Within r2SCAN, tetragonal ClPtSe [P42/mmc] is found to have a hyperbolic window width of 2.56 eV and an average interband ε₂ between 800 and 2500 nm of 0.65.
rhombohedral Lu5N8TiZr2 [R-3m] was studied in r2SCAN, where its polarised reflectance contrast ΔR at 555 nm equals 8 points.
Within r²SCAN+rVV10, a film of cubic YPt3(110) on orthorhombic CaPtO3(110) is found to have a shortest nearest-neighbour distance across the interface of 2.14 angstrom and an interface dipole Δ of -2.38 eV.
SrLaCu10 [Pmmm] was studied in r2SCAN, where its Drude plasma energy ħΩ_p equals 4.54 eV, its root-mean-square Fermi velocity equals 5.18 ×10⁵ m/s, its ρλ equals 13.8 ×10⁻¹⁶ Ω m², its lowest free-carrier plasma energy equals 3.59 eV, its highest plasma frequency ω_p in any direction equals 5.92 eV and its best-axis ρλ equals 9.15 ×10⁻¹⁶ Ω m².
Within r²SCAN+rVV10, triclinic C18H24F12N8NiP2 [P-1] is found to have a main component V_zz of the EFG tensor at Ni of -1.76 ×10²¹ V/m², an asymmetry parameter of the electric field gradient at Ni of 0.52, an unsigned quadrupole coupling constant (QCC) of Ni of 6.88 MHz, a maximum nickel nuclear quadrupole resonance (NQR) frequency of 3.59 MHz, a main component V_zz of the EFG tensor at P of -0.47 ×10²¹ V/m² and an asymmetry parameter of the electric field gradient at P of 0.87.
The (010) facet of monoclinic Mn2Na3O6Sb [C2/m] (NaMn termination above 2 O, from the bulk band edges) was studied in r²SCAN+U, where its surface ionization potential equals 3.9 eV.
Within r2SCAN, the 155Gd Mössbauer spectrum of GdAu [Cmcm] is found to have a gadolinium isomer shift δ_IS (rel. to source in SmPd3 matrix) of 0.23 mm/s, a signed quadrupole coupling constant (QCC) of Gd of 1.33 mm/s, a main component V_zz of the EFG tensor at Gd of 3.03 ×10²¹ V/m² and an asymmetry parameter of the electric field gradient at Gd of 0.91.
Within r²SCAN+U+rVV10, cubic Br8Tl6V [Fm-3m] is found to have an effective mass of electrons of 0.32 m_e.
AgMg4(AsO4)3 [I-42d] was studied in r2SCAN, where its first-order pressure coefficient of the electronic gap equals 15.4 meV/GPa, its theoretical volume deformation potential of the band gap a_V equals -1.92 eV, its theoretical volume deformation potential of the minimum direct band gap equals -2.95 eV and its bulk modulus under hydrostatic loading equals 125 GPa.
A Fe substitutional on Ni (Fe_{Ni}) in cubic AsNi2 [Fm-3m] (sublattice concentration 1/16) was studied in PBEsol, where its substitution energy equals 0.2 eV.
Within r2SCAN, hexagonal MnRu3 [P63/mmc] is found to have a Re ε_r at 633 nm wavelength of 9.1 and an imaginary permittivity ε″ at 633 nm of 49.
tetragonal AgCu2SbSe4 [I-42m] was studied in HSE06, where its volume equals 24 Å³ per atom.
Within r2SCAN, hexagonal BiNi2Te [P-6m2] is found to have a main component V_zz of the EFG tensor at Ni of -2.60 ×10²¹ V/m², an asymmetry parameter of the electric field gradient at Ni of 0.00, an unsigned quadrupole coupling constant (QCC) of Ni of 10.2 MHz, a maximum nickel nuclear quadrupole resonance (NQR) frequency of 5.10 MHz, a main component V_zz of the EFG tensor at Bi of 27.6 ×10²¹ V/m² and an asymmetry parameter of the electric field gradient at Bi of 0.00.
Lu on Nb's site in LuNbO4 [P2/c] was studied in r²SCAN with HSE06 band edges, where its charge-state transition level (0/1−) referenced to the VBM equals 1.16 eV, its charge-state transition level (0/1−) under the CBM equals 3.82 eV, its charge-state transition level (1−/2−) referenced to the VBM equals 1.30 eV and its charge-state transition level (1−/2−) under the CBM equals 3.67 eV.
tetragonal Br5Cs4Ga [I4] was studied in LAK (remark: doubtful), where its effective mass of electrons equals 0.88 m_e.
Within r2SCAN, orthorhombic ordered In0.25Ga0.5Al0.25 [Pmmm] (remark: metallic, and in good metals electrons carry most of the heat) is found to have a K/G of 4.22, a compressional wave velocity of 3.55 km s⁻¹, a shear wave velocity of 1.51 km s⁻¹, an average speed of sound of 1.70 km s⁻¹, a Debye characteristic temperature of 188 K and a minimum lattice thermal conductivity κ_min of 0.50 W m⁻¹ K⁻¹.